- Er2Ni2Al in Immm: r2SCAN Er 5d electron count per atom (filled states) 2.2, EF-referenced center of mass of the occupied Er 5d partial DOS -2.34 eV, Ni 3d electron count per atom (filled states) 8.9, EF-referenced center of mass of the occupied Ni 3d partial DOS -2.08 eV, Al 3p electron count per atom (filled states) 2.5, EF-referenced center of mass of the occupied Al 3p partial DOS -2.63 eV